Computed values

Crystal  Space group  Method  Onset of direct absorption at 1 per μm [eV]  Calculated onset above band gap [eV]  Onset of direct absorption at 10 per μm [eV]  Direct absorption at 589 nm [per μm]  Efficiency of an ideal solar cell 0.5 μm thick by direct absorption [%]
C12H13NO4S  P-1  r²SCAN+rVV10 shifted to the HSE06 gap  4.39  0.12  4.41  0.00  0.0
Na3Sr2SbO6  C2/m  r²SCAN shifted to the HSE06 gap  4.44  0.41  5.04  0.00  0.0